Simulation summary

According to r²SCAN+U, LiAc$_{3}$Co$_{2}$O$_{9}$ (P$\bar{3}$m1) has an electric field gradient V$_{zz}$ at Li of -0.047 ×10²¹ V/m², an electric field gradient asymmetry η at the lithium nucleus of 0.00, a Li quadrupolar coupling constant C$_{Q}$ (absolute value) of 0.045 MHz, a highest zero-field quadrupole resonance frequency of the Li nuclei of 0.023 MHz, an electric field gradient V$_{zz}$ at Co of 12.9 ×10²¹ V/m² and an electric field gradient asymmetry η at the cobalt nucleus of 0.05.
At the DFT-r2SCAN level, LaPtGeO (P4/nmm) shows an electric field gradient V$_{zz}$ at La of 8.27 ×10²¹ V/m², an electric field gradient asymmetry η at the lanthanum nucleus of 0.00, a La quadrupolar coupling constant C$_{Q}$ (absolute value) of 41.2 MHz, a highest zero-field quadrupole resonance frequency of the La nuclei of 8.83 MHz, an electric field gradient V$_{zz}$ at O of 0.28 ×10²¹ V/m² and an electric field gradient asymmetry η at the oxygen nucleus of 0.00.
At the DFT-r2SCAN level, Ca$_{2}$YRh$_{4}$Sb$_{3}$ (P$\bar{4}$m2) shows an electric field gradient V$_{zz}$ at Ca of 0.91 ×10²¹ V/m², an electric field gradient asymmetry η at the calcium nucleus of 0.29, a Ca quadrupolar coupling constant C$_{Q}$ (absolute value) of 0.903 MHz, a highest zero-field quadrupole resonance frequency of the Ca nuclei of 0.192 MHz, an electric field gradient V$_{zz}$ at Y of 8.08 ×10²¹ V/m² and an electric field gradient asymmetry η at the yttrium nucleus of 0.00.
According to DFT-r2SCAN, SrTiIr$_{2}$Al (I$\bar{4}$m2) has an electric field gradient V$_{zz}$ at Sr of 5.24 ×10²¹ V/m², an electric field gradient asymmetry η at the strontium nucleus of 0.00, a Sr quadrupolar coupling constant C$_{Q}$ (absolute value) of 38.7 MHz, a highest zero-field quadrupole resonance frequency of the Sr nuclei of 6.44 MHz, an electric field gradient V$_{zz}$ at Ti of 2.53 ×10²¹ V/m² and an electric field gradient asymmetry η at the titanium nucleus of 0.00.
According to r²SCAN+rVV10, BaPtBiAs (Cmcm) has an electric field gradient V$_{zz}$ at Ba of 2.26 ×10²¹ V/m², an electric field gradient asymmetry η at the barium nucleus of 0.42, a Ba quadrupolar coupling constant C$_{Q}$ (absolute value) of 12.9 MHz, a highest zero-field quadrupole resonance frequency of the Ba nuclei of 6.63 MHz, an electric field gradient V$_{zz}$ at Bi of -77.7 ×10²¹ V/m² and an electric field gradient asymmetry η at the bismuth nucleus of 0.19.
At the DFT-r2SCAN level, Ca$_{4}$MgPd$_{5}$ (P4/mmm) shows an electric field gradient V$_{zz}$ at Mg of 0.27 ×10²¹ V/m², an electric field gradient asymmetry η at the magnesium nucleus of 0.00, a Mg quadrupolar coupling constant C$_{Q}$ (absolute value) of 1.29 MHz and a highest zero-field quadrupole resonance frequency of the Mg nuclei of 0.387 MHz.
At the r²SCAN+rVV10 level, Ag2AlAsSe4 (I-4) shows an electric field gradient V$_{zz}$ at Al of 0.35 ×10²¹ V/m², an electric field gradient asymmetry η at the aluminum nucleus of 0.00, an Al quadrupolar coupling constant C$_{Q}$ (absolute value) of 1.25 MHz, a highest zero-field quadrupole resonance frequency of the Al nuclei of 0.376 MHz, an electric field gradient V$_{zz}$ at As of -0.76 ×10²¹ V/m² and an electric field gradient asymmetry η at the arsenic nucleus of 0.00.
At the r²SCAN+rVV10 level, RbNaZrCl$_{6}$ (P$\bar{3}$1c) shows an electric field gradient V$_{zz}$ at Rb of -0.75 ×10²¹ V/m², an electric field gradient asymmetry η at the rubidium nucleus of 0.00, a Rb quadrupolar coupling constant C$_{Q}$ (absolute value) of 2.43 MHz, a highest zero-field quadrupole resonance frequency of the Rb nuclei of 1.21 MHz, an electric field gradient V$_{zz}$ at Na of 0.19 ×10²¹ V/m² and an electric field gradient asymmetry η at the sodium nucleus of 0.00.